Bi₂NiO₆Sn (space group P2₁/c) / r2SCAN+U shifted to the HSE06 gap / n (E ∥ b, λ = 589 nm) 2.43 / n(589 nm) at 7° from c 2.46 / index of refraction at 589 nm approximately perpendicular to the bc-plane 2.47